Q: What does r2SCAN with HSE06 band edges give for lithium replacing cadmium (Li_Cd) in orthorhombic Mg2CdS3 (#43)?
A: The PL band width W(300 K) for electron capture by the 0 state is 0.52 eV.